DFT results

| crystal | space group | theory | remark | result |
|---|---|---|---|---|
| TaMnRh2 | P4/mmm | HSE06 hybrid DFT | doubtful: it relaxed to a cell whose proportions differ from the given one's by over 8% | elastic modulus C13 183.8 GPa; elastic modulus C33 345.2 GPa; elastic modulus C44 100.8 GPa; largest local magnetic moment (spin contribution) 4.164 Bohr magnetons; VRH Poisson's ratio 0.310; aggregate compressional wave velocity V_P 5.294 km/s |
| MnPd3Ni4 | I4/mmm | r2SCAN meta-GGA | - | elastic modulus C13 150.8 GPa; elastic modulus C33 235.9 GPa; elastic modulus C44 113.3 GPa; largest local magnetic moment (spin contribution) 3.924 Bohr magnetons; VRH Poisson's ratio 0.307; aggregate compressional wave velocity V_P 5.410 km/s |
| CuLi2IrH6 | P-3m1 | DFT-LDA | - | elastic modulus C13 0.72 GPa; elastic modulus C33 254.1 GPa; elastic modulus C44 0.70 GPa; VRH Poisson's ratio 0.327 |
| silver aluminum telluride | P42/m | DFT (PBEsol) | - | elastic modulus C13 2.68 GPa; elastic modulus C33 25.86 GPa; elastic modulus C44 0.48 GPa; VRH Poisson's ratio 0.353 |